First-principles data

crystal & space group & case & theory & remark & result \\
\hline
Fm-3m Pt(111) on P-3m1 Ag2BaS2(0001) & - & - & r2SCAN+rVV10 with HSE06 band edges & this method failed a lab check: a barrier's change between two metals on one substrate & barrier height ΦBn 1.03 eV; barrier height ΦBp 0.956 eV \\
Sc₆SeS₅ & C2/m & (10-1) surface & r²SCAN & - & adsorption energy of intact NH₃ (r²SCAN) -0.96 eV \\
CoTi₂WN₅ & Cmme & - & r²SCAN & - & density 5.86 g/cm^3; cohesive energy 5.93 eV/atom; density of states at the Fermi energy 0.13 per eV per atom \\
AuHS & Aem2 & sheet, 2 layers & rVV10 & - & cleavage energy 0.44 J/m² \\
ZnGa₂Te₃S & P1 & - & r2SCAN + spin-orbit coupling & - & electrical conductivity per relaxation time σ/τ of the undoped material at 900 K 0.0017 ×10¹⁸ per Ω m s \\
amorphous Si₄₉Se₅₁ & - & - & r2SCAN+rVV10 & a learned potential made the glass & electronic dielectric constant 6.51; εs 8.26 \\
chalcopyrite AgAlTe₂ & - & - & r2SCAN + spin-orbit coupling & - & thermoelectric power of the undoped crystal parallel to the a axis at 900 K -546 uV/K; undoped thermopower at 900 K with ∇T along c -531 uV/K \\
Sr₂Zr₇O₁₆ & R-3 & (0001) surface, terminated by 3 O, with 3 Zr beneath, from the bulk band edges & HSE06 & - & E_vac − E_VBM 7.49 eV \\
K2NiS2 & Immm & - & HSE06 & - & computed energy gap 2.59 eV \\
α-BBO (BaB₂O₄) & - & (0001) surface, Ba-terminated, with B₃O₆ beneath, from the bulk band edges & r²SCAN & - & E_vac − E_VBM 5.60 eV \\
amorphous Si₀.₆₉Y₀.₃₁O₁.₃₈₈N₀.₃₀₅ & - & - & a learned potential & - & density 3.364 g/cm^3; atomic density (N) 74.317 atoms/nm³; mean coordination of the cations 4.744 \\
KAm₂Cl₆ & P-31m & - & r2SCAN+rVV10 & - & density of states at the Fermi level with spin-orbit coupling 1.14 per eV per atom \\
CaMnO₃ & R-3 & - & r2SCAN+U & - & electron effective mass in the ab plane 3.8 m_0; me* along c 46 m_0 \\
BaBiMgF₇ & P2₁/c & - & r²SCAN & - & effective electron mass at 3° to the a direction 1.3 m_0; electron effective mass along b 3.9 m_0; electron mass 3° off the ab-plane normal 9.1 m_0 \\
C₉H₁₄O₃ & P-1 & - & r2SCAN+rVV10 & - & hole mass along an axis tilted 5° from [1−10] 9.6 m_0; hole mass along an axis tilted 4° from [110] 26 m_0 \\
Mg₃ZnO₄ & R-3m & - & r²SCAN & - & position of the strongest infrared absorption band 389 cm-1; maximum IR mode intensity 2164 km/mol; ΣI_IR 4871 km/mol; highest infrared-active longitudinal optical mode frequency 701 cm-1 \\
Ga(SH)S & Pna2₁ & - & r2SCAN shifted to the HSE06 gap & - & long-wavelength refractive index 2.14; electronic contribution to the dielectric constant 4.57; real refractive index (589 nm) 2.21; optical anisotropy Δn in the long-wavelength limit 0.055; Δn at 589 nm 0.042; νd 20 \\
RuTlTeO₆ & P312 & (11-20) surface, 5.3 Å film & HISS & doubtful & computed energy gap 1.43 eV \\
TaRhZn & P63/mmc & - & r²SCAN & - & Rh–Zn nearest-neighbor distance 2.53 angstrom; distance between nearest tantalum atoms 2.66 angstrom \\
LaTcNiSi₂ & I-4m2 & - & r²SCAN & - & spectral extent of optical hyperbolicity 0.00 eV; absorptive part ε2 of the interband dielectric function averaged from 800 to 2500 nm 24 \\
Y₂Ir₂Al & Immm & - & r²SCAN & - & total magnetic moment per atom 0.00 Bohr magnetons per atom \\
Ni₃CoTe₈ & C2/m & - & r2SCAN+rVV10 & - & R(450 nm) 55 %; R(550 nm) 61 %; R(633 nm) 63 %; R(650 nm) 63 % \\
LaRh₂PtB & P4/mmm & - & PBEsol & - & bulk modulus K 187 GPa \\
TiPtS₂Se₂ & P-3m1 & at 3 GPa & r2SCAN+D3(BJ) & - & electronic density of states near the Fermi level (within about 0.2 eV) 0.183 states/eV per atom \\
SrCa₂SbN & P4/mmm & - & r2SCAN + spin-orbit coupling & The undoped crystal's own electrons and holes change the coefficient by 10 μV/K or more up to 10¹⁸ per cm³ at 600 K and up to 10¹⁹ at 900 K, and the second set's often at heavier doping and lower temperature too. Those values hang on the gap, and on giving electrons and holes the same relaxation time. r2SCAN usually makes a gap too narrow. HSE06 gives these bands a gap of 0.87 eV & electrical conductivity per relaxation time σ/τ of the undoped material at 300 K 5.3e-05 ×10¹⁸ per Ω m s; electrical conductivity per relaxation time σ/τ of the undoped material at 600 K 0.023 ×10¹⁸ per Ω m s; electrical conductivity per relaxation time σ/τ of the undoped material at 900 K 0.23 ×10¹⁸ per Ω m s \\
SrUNbO₆ & P-31c & - & r2SCAN+U & - & total magnetic moment per atom 0.11 Bohr magnetons per atom \\
CaMgZnIn & F-43m & - & r²SCAN & - & occupation n_3d per Zn atom 10; band center ε_3d − EF of occupied Zn states -7.42 eV; occupation n_5s per In atom 1.6; band center ε_5s − EF of occupied In states -5.65 eV; occupation n_5p per In atom 3.6; band center ε_5p − EF of occupied In states -2.01 eV \\
Ba4Bi3CuO12 & I4/mmm & - & r2SCAN+U & - & m(Cu) 0.51 μB \\
ordered GaP₀.₂As₀.₈ & I-4m2 & (100) surface, 7.9 Å film & r2SCAN+D3(BJ) & - & E_vac − E_VBM 5.24 eV \\
HfFeRuGa & I-4m2 & 99Ru Mössbauer resonance & r²SCAN & - & δ(Ru) relative to metallic Ru -0.31 mm/s; eQV_zz(Ru) 0.02 mm/s; principal EFG component Vzz at the Ru site 0.25 ×10²¹ V/m²; Ru-site field-gradient asymmetry parameter 0.00 \\
C₁₄H₁₄Cl₂HgN₂O & P-1 & - & r2SCAN+rVV10 shifted to the HSE06 gap & - & computed E_onset − Eg 0.06 eV; threshold energy for direct absorption of 10 per micrometer 2.92 eV; α_direct at λ = 589 nm 0.00 per μm; ideal solar cell efficiency for a 0.5 μm thick absorber with direct absorption only 6.3 % \\
Cu6SnSi & Pmm2 & - & r²SCAN & - & lightness (L*) 76; a* -4; b* -7; colour coordinate C* (CIELAB) 8 \\